formula, symmetry, theory, remark, result
trigonal Ir1 Ru2 Si2 Zn1, P-3m1, r2SCAN, -, net moment per formula unit 0.00 μB
Nb3In6Si, P2/m, r2SCAN, -, net moment per formula unit 0.00 μB
orthorhombic C2 Ga5 Ge1 Ta10, Pmma, r2SCAN, -, net magnetic moment 0.00 μB/formula unit
tetragonal Cu1 Li1 Te1, P4/nmm, r2SCAN+rVV10, -, magnetic moment 0.00 μB/formula unit
hexagonal Cu2 Fe3 Ho1, P6/mmm, r2SCAN, another spin order may be lower, magnetic moment 11.48 μB per formula unit
tetragonal C3 Sc2 V2, P4/mmm, r2SCAN, -, total magnetic moment 0.00 μB/formula unit
2H-SnS2, P-3m1, vdW-DF-cx, -, total magnetic moment per formula unit 0.00 μB
tetragonal Ag1 P2 U1, I4/mmm, HSE06, another spin order may be lower, magnetic moment per formula unit 2.05 μB
monoclinic Co2 Mn1 Ni1 Sc2, C2/m, r2SCAN, -, net moment per formula unit 4.83 μB
orthorhombic Cs1 Sc1 Se3 Zn1, Cmcm, r2SCAN, -, net moment 0.00 μB per formula unit
monoclinic Ba2 Pd6 Sb1, C2/m, r2SCAN, -, total magnetic moment per formula unit 0.00 μB
orthorhombic C1 Fe10 Ga3 La1, Fmm2, PBE, other calculations of this phase find no net moment, net moment 18.54 μB per formula unit
trigonal Be1 Mn6 Nb4 Ni1, P-3m1, PBEsol, -, total spin moment 0.00 μB per formula unit
tetragonal F1 Li1 Na4 O8 S2, I-4, HSE06, -, total spin moment 0.00 μB/formula unit
rocksalt SnSe, Fm-3m, r2SCAN+rVV10, -, magnetic moment 0.00 μB per formula unit
trigonal Ag1 Te2, P-3m1, r2SCAN+D4, -, total magnetic moment 0.00 μB/formula unit